CaLa2ScSe4 (space group #10) / r²SCAN+rVV10 / 44 component of the elastic stiffness tensor in Voigt notation: 59.8 GPa / 55 component of the elastic stiffness tensor in Voigt notation: 59.9 GPa / 66 component of the elastic stiffness tensor in Voigt notation: 41.6 GPa / 15 component of the elastic stiffness tensor in Voigt notation: -24.1 GPa / 25 component of the elastic stiffness tensor in Voigt notation: 25.4 GPa / 35 component of the elastic stiffness tensor in Voigt notation: -1.1 GPa
Pd8Ga2Bi (space group #12) / r²SCAN / density of states at the Fermi level with spin-orbit coupling: 0.41 per eV per atom
B16Fe68Ni14Si2 metallic glass / r²SCAN (remark: a learned potential made the glass) / vibrational specific heat (harmonic, T = 100 K): 0.234 J g⁻¹ K⁻¹ / vibrational specific heat (harmonic, T = 150 K): 0.333 J g⁻¹ K⁻¹ / vibrational specific heat (harmonic, T = 200 K): 0.390 J g⁻¹ K⁻¹ / vibrational specific heat (harmonic, T = 250 K): 0.426 J g⁻¹ K⁻¹ / vibrational specific heat (harmonic, T = 300 K): 0.448 J g⁻¹ K⁻¹ / vibrational specific heat (harmonic, T = 400 K): 0.474 J g⁻¹ K⁻¹
Ir(001)/ScN(001) interface / r²SCAN+rVV10 with HSE06 band edges / Schottky barrier height for electrons: 0.06 eV
Ti2MnSe6 (space group #12) / PBEsol+DMFT / largest persistent d-electron local moment in the paramagnet: 3.109 Bohr magnetons / largest equal-time local magnetic moment of any d shell: 3.349 Bohr magnetons
Y2Ni2Si3 (space group #63) / r²SCAN / volume-specific absorption cross-section σ_abs/V of a small sphere in H₂O (400–700 nm): 14 μm²/μm³ / volume-specific absorption cross-section σ_abs/V of a small sphere in H₂O (700–1350 nm): 5.2 μm²/μm³
Ti4MnCu (space group #123), neutral titanium vacancy (VTi) (13-fold site), supercell of 24 atoms / r²SCAN / average nearest-neighbor outward relaxation at the defect site: -0.061 Å / largest displacement of a host atom: 0.314 Å
La3SbO3 (space group #12) / r²SCAN shifted to the HSE06 gap / index of refraction along b at a wavelength of 589 nm: 2.28 / refractive index n at 12° from [100] (λ = 589 nm): 3.02 / principal index of refraction at λ = 589 nm with vibration direction 40° from c: 3.46
Ba2MoWO8 (space group #13), (2+2) SL / PET-OMat-S (machine-learned potential) / mean atomic volume: 18 A^3/atom
Sr2TaMoO6 (space group #87) / r²SCAN+U / average electron effective mass: 0.70 m0
InxGa1−xAs (x = 0.1875)/In0.6875Ga0.3125As0.5P0.5 heterojunction, strained to GaAs (001) / HSE06 with spin–orbit coupling / band offset CBM(second layer) − CBM(first layer): -0.0832 eV / band offset VBM(first layer) − VBM(second layer): 0.111 eV / calculated band gap E_g of the first layer: 1.03 eV / calculated band gap E_g of the second layer: 1.06 eV
CuInTeS (space group Cc), electrons / r²SCAN with spin–orbit coupling (remark: The undoped crystal's own electrons and holes change the coefficient by 10 μV/K or more up to 10¹⁸ per cm³ at 600 K and up to 10¹⁸ at 900 K, and the second set's often at heavier doping and lower temperature too. Those values hang on the gap, and on giving electrons and holes the same relaxation time. r2SCAN usually makes a gap too narrow. HSE06 gives these bands a gap of 1.00 eV) / max. power factor/τ (T = 300 K): 1.6 ×10¹⁰ W/(m K² s) / max. power factor/τ (T = 600 K): 6.4 ×10¹⁰ W/(m K² s) / max. power factor/τ (T = 900 K): 16 ×10¹⁰ W/(m K² s)
ullmannite-type IrSbSe (space group P213) / r²SCAN with spin–orbit coupling / intrinsic thermopower at 900 K: 167 μV K⁻¹
BaCa2Mg (space group #99) / r²SCAN / density of states at the Fermi energy: 0.92 per eV per atom
LaPd2Ga (space group R-3m) / HISS / lowest optical phonon frequency at Γ (imaginary shown as negative): 84.74 cm^-1
Cs2TcOBr5 (space group #107) / r²SCAN+rVV10 / mean atomic volume: 32 A^3/atom
TaMn2Pt8 (space group #12) / r²SCAN / Mn quadrupolar coupling constant C_Q (absolute value): 10.3 MHz / Mn NQR frequency ν_NQR (highest line): 2.85 MHz
CaTmAgTe3 (space group P21/m) / r²SCAN+rVV10 / average electron effective mass: 0.36 m0
In2Al2P3As (space group #115) / GGA-PBEsol / lowest optical phonon frequency at Γ (imaginary shown as negative): 49.51 cm^-1
LiBaAlP2 (space group #12) / r²SCAN / Ba quadrupolar coupling constant C_Q (absolute value): 39.6 MHz / Ba NQR frequency ν_NQR (highest line): 21.7 MHz / zz component of the Al electric-field-gradient tensor in its principal axis system: -0.79 ×10²¹ V/m² / Al quadrupolar asymmetry parameter η_Q: 0.07 / Al quadrupolar coupling constant C_Q (absolute value): 2.81 MHz / Al NQR frequency ν_NQR (highest line): 0.841 MHz
Cd5Be3S7Te (space group #8), -3% [010] uniaxial strain, lateral dimensions fixed / HSE / calculated bandgap: 2.2 eV
NiPt3Cu4 (space group #71) / r²SCAN / abs(m_spin) on Ni (SOC): 0.94 Bohr magnetons
cubic sodium selenoantimonate / r²SCAN+rVV10 and r²SCAN (remark: signs depend on the cell's orientation) / piezoelectric tensor component e14: -0.75 C/m²
LiLa2FeO6 (space group R-3), Br substituting for Fe, 1 in 4 / r²SCAN+rVV10 (remark: not the ground state) / net spin magnetisation per cell: 9 Bohr magnetons / maximum local spin moment: 2.447 Bohr magnetons
Rb2AgPS4 (space group P-1), (100) surface, 11.5 Å film / r²SCAN / E_vac − E_CBM: 1.5 eV
Ba2Zr3O8 (space group #12), (1 1 0) surface, t_film = 17.2 Å / r²SCAN+rVV10 / surface energy σ: 1.0 J/m2
Mg2Ru5GeB2 (space group P4/mbm) / r²SCAN / mean atoms-in-molecules (AIM) basin volume for Mg: 5.2 Å³ / mean atoms-in-molecules (AIM) basin volume for Ru: 17.6 Å³ / mean atoms-in-molecules (AIM) basin volume for Ge: 12.8 Å³ / mean atoms-in-molecules (AIM) basin volume for B: 7.9 Å³
BiGaO3 (space group R3c) / r²SCAN / in-plane (ab) hole effective mass: 1.9 m0 / hole mass parallel to the c-axis: 2.7 m0
breyite (calcium metasilicate), native calcium interstitial (Ca_i) / HSE (remark: further charges may be stable) / zero-phonon transition energy for hole capture by the q = +1 defect: 5.01 eV / Franck–Condon shift for hole capture at charge +1: 1.13 eV / average phonon energy for hole capture in charge state +1: 54 meV / classical NMP hole-capture barrier (initial charge state +1): 3.32 eV / emission peak energy for radiative hole capture in charge state +1: 3.88 eV / emission linewidth at 300 K for hole capture by the +1 charge state: 0.66 eV
C18H20Cd2N10O12 (space group P-1) / r²SCAN+rVV10 / bulk modulus: 29 GPa
La3B2N4 (space group Immm) / r²SCAN / mean atomic volume: 14 A^3/atom
ordered Sn0.5Ge0.5 (space group #12), +0.8% isotropic strain within the (001) plane / GFN1-xTB (tight binding) / E_strain: 1.106 meV atom⁻¹ / average in-plane normal stress (+ tensile, − compressive): 0.737 GPa